NiCuYGe₂ (I4̄m2) by SCAN+rVV10 -> unit-cell volume 158.4 Å³, number of formula units Z 2
CsAsS₆ (Pmn2₁) by r2SCAN+rVV10 -> unit cell volume (Z = 2) 458.1 Å³
Pd₉MoMg₂ (P4/mmm) by DFT-r2SCAN -> unit cell volume 181.0 Å³, number of formula units Z 1
Pb2SiGe3 (P3m1) by HSE03 -> cell volume V 169.2 Å³, number of atoms in the cell 6
Ba3SnS4 (Pmm2) by r2SCAN+SOC -> volume of the conventional unit cell 251.1 Å³, number of formula units Z 1
Rb₃GeF₇ (R3̄m) by DFT-r2SCAN -> conventional cell volume (hexagonal axes, 33 atoms) 605.9 Å³
V₅B₆ (I4₁/amd) by revTPSS -> unit cell volume 376.6 Å³, number of atoms in the cell 44, volume per atom 8.560 Å³
Li2SrUF8 (I-4) by r2SCAN+U -> conventional cell volume (Z = 2) 318.0 Å³
Cu₃Ba₂P₄ (Ibam) by DFT-r2SCAN -> unit cell volume (36 atoms) 715.0 Å³
GaIn₂AlO₆ (R3) by MACE-MPA-0 (machine-learned potential) -> volume of the conventional unit cell (hexagonal axes, 30 atoms) 329.8 Å³
CdPd₂Pt₂ (Immm) by DFT-r2SCAN -> unit cell volume (10 atoms) 158.0 Å³, volume per atom 15.80 Å³
Ni12Ga7GeAs4 (Pm) by DFT-r2SCAN -> volume of the unit cell 319.0 Å³, number of atoms in the cell 24
HgNaKI₄ (P2₁/m) by r2SCAN+rVV10 -> unit cell volume 549.9 Å³, number of formula units Z 2
Al₂Ga₄As₅Sb (P3m1) by B3PW91 -> unit cell volume (12 atoms) 288.9 Å³
Ni₂LuSi₂ (I4/mmm) by DFT-r2SCAN -> conventional cell volume 142.5 Å³, number of atoms in the cell 10
Pd₁₅GdSbSe₃₁ (P1) by r2SCAN+rVV10 -> unit cell volume (Z = 1) 1065 Å³, volume per atom 22.19 Å³
ZnAgCd₂Ba (I4mm) by AM05 -> unit cell volume 248.3 Å³, number of atoms in the cell 10, volume per atom 24.83 Å³
LiBi2NbO6 (Pm) by SevenNet-0 (machine-learned potential) -> volume of the conventional unit cell (10 atoms) 170.2 Å³
BiBaO₂I (Cmcm) by r2SCAN+rVV10 -> unit-cell volume 496.2 Å³, number of formula units Z 4
Ga₃In₃As₄Sb₂ (P3m1) by r2SCAN+D3(BJ)-ATM+SOC -> unit-cell volume 328.3 Å³, number of formula units Z 1
ZrRuN (P4/nmm) by DFT-PBEsol -> volume of the conventional unit cell 81.88 Å³, number of atoms in the cell 6
Bi₂Te₃ (C2/m) by r2SCAN+rVV10 -> volume of the unit cell 693.4 Å³, number of formula units Z 4
oldhamite (CaS) by DFT-r2SCAN -> volume of the conventional unit cell (8 atoms) 184.8 Å³, volume per atom 23.10 Å³
PtTiGe (P4₂/mmc) by DFT-PBEsol -> volume of the unit cell 106.1 Å³, number of atoms in the cell 6
C15 TiCo2 (Fd-3m) by DFT-r2SCAN -> conventional cell volume (24 atoms) 284.6 Å³
full-Heusler VRu₂Ge by DFT (LDA) -> unit cell volume (Z = 4) 206.2 Å³, volume per atom 12.89 Å³
stannite-type ZnCu₂GeSe₄ by PET-MAD-S 1.6 (machine-learned potential) -> volume of the unit cell (16 atoms) 349.5 Å³
Sr2Y2Au2Se3S3 (Pm) by DFT-HSE06 -> unit cell volume 301.5 Å³, number of atoms in the cell 12
V2SnPtS8 (P3m1) by r2SCAN+rVV10 -> unit-cell volume (12 atoms) 233.5 Å³, volume per atom 19.46 Å³
ZnCdS₂ (P3m1) by MACE-MPA-0 (machine-learned potential) -> unit cell volume 92.53 Å³, number of formula units Z 1, volume per atom 23.13 Å³
ordered NiS₀.₅Se₀.₅ (P3m1) by revTPSS -> unit cell volume 67.56 Å³, number of atoms in the cell 4, volume per atom 16.89 Å³
IrPdSi (Amm2) by DFT-PBEsol -> unit-cell volume (18 atoms) 250.9 Å³